First-principles data

HfCoBe in Pnma | r²SCAN, harmonic | vibrational entropy at 298 K by r2SCAN 80.4 J/(mol K) | highest phonon at Γ without the LO shift by r2SCAN 549 cm⁻¹ | most imaginary phonon (negative, or 0 if there is none) by r2SCAN 0 cm⁻¹ | lowest optical phonon at Γ (negative if imaginary) by r2SCAN 87 cm⁻¹ | mean phonon frequency by r2SCAN 261 cm⁻¹ | zero-point energy by r2SCAN 48.6 meV per atom